Computed values

With HSE06+SOC, we obtain for hole carriers in ZnGaAlTeSe3 (space group P1) a Seebeck coefficient at 600 K (doping 1e+18 per cm³) of 588 μV/K, a Seebeck coefficient at 600 K (doping 1e+19 per cm³) of 393 μV/K, a Seebeck coefficient at 600 K (doping 1e+20 per cm³) of 219 μV/K and a Seebeck coefficient at 600 K (doping 1e+21 per cm³) of 101 μV/K.
Calculations on hole carriers in PbAs2O6 (space group P-31m) with HSE06+SOC yield a Seebeck coefficient at 600 K (doping 1e+18 per cm³) of 592 μV/K, a Seebeck coefficient at 600 K (doping 1e+19 per cm³) of 395 μV/K, a Seebeck coefficient at 600 K (doping 1e+20 per cm³) of 208 μV/K and a Seebeck coefficient at 600 K (doping 1e+21 per cm³) of 87 μV/K.
Calculations on hole carriers in ZrSeS (space group P3m1) with HSE06+SOC yield a Seebeck coefficient at 600 K (doping 1e+18 per cm³) of 585 μV/K, a Seebeck coefficient at 600 K (doping 1e+19 per cm³) of 389 μV/K, a Seebeck coefficient at 600 K (doping 1e+20 per cm³) of 211 μV/K and a Seebeck coefficient at 600 K (doping 1e+21 per cm³) of 77 μV/K.
With r2SCAN+SOC, we obtain for conduction-band electrons in TmRh3C (space group Pm-3m) (remark: The undoped crystal's own electrons and holes change the coefficient by 10 μV/K or more up to 10²¹ per cm³ at 300 K, up to 10²¹ at 600 K and up to 10²¹ at 900 K, and the second set's often at heavier doping and lower temperature too. Those values, of which some even have their sign reversed, hang on the overlap, and on giving electrons and holes the same relaxation time. r2SCAN can close a real gap. In the DFT code and without spin-orbit coupling, HSE06 gives these bands no gap) a Seebeck coefficient at 600 K (doping 1e+18 per cm³) of -8 μV/K, a Seebeck coefficient at 600 K (doping 1e+19 per cm³) of -9 μV/K, a Seebeck coefficient at 600 K (doping 1e+20 per cm³) of -12 μV/K and a Seebeck coefficient at 600 K (doping 1e+21 per cm³) of -27 μV/K.